Within r²SCAN, ZrMnSb2 (P-3m1, no. 164) is found to have a Zr 4d electron count per atom (filled states) of 3.1, a centre of gravity of the occupied Zr 4d states with respect to the Fermi energy of -2.26 eV, a Mn 3d electron count per atom (filled states) of 5.5, a centre of gravity of the occupied Mn 3d states with respect to the Fermi energy of -3.43 eV, a Sb 5s electron count per atom (filled states) of 1.6 and a centre of gravity of the occupied Sb 5s states with respect to the Fermi energy of -9.70 eV.

Within r²SCAN, Y9Mg4Ir (P6_3/mmc, no. 194) is found to have an Y 4d electron count per atom (filled states) of 2.1, a centre of gravity of the occupied Y 4d states with respect to the Fermi energy of -1.17 eV, an Ir 5d electron count per atom (filled states) of 8.1 and a centre of gravity of the occupied Ir 5d states with respect to the Fermi energy of -3.02 eV.

LiGdSn (P63mc) was studied in r²SCAN, where its Gd 5d electron count per atom (filled states) equals 2.1, its centre of gravity of the occupied Gd 5d states with respect to the Fermi energy equals -1.76 eV, its Gd 4f electron count per atom (filled states) equals 7.0, its centre of gravity of the occupied Gd 4f states with respect to the Fermi energy equals -5.71 eV, its Sn 5s electron count per atom (filled states) equals 1.4 and its centre of gravity of the occupied Sn 5s states with respect to the Fermi energy equals -7.11 eV.

Tl2In2Se3 (C2/m, no. 12) was studied in r2SCAN+rVV10, where its Se 4p electron count per atom (filled states) equals 4.5 and its centre of gravity of the occupied Se 4p states with respect to the Fermi energy equals -3.30 eV.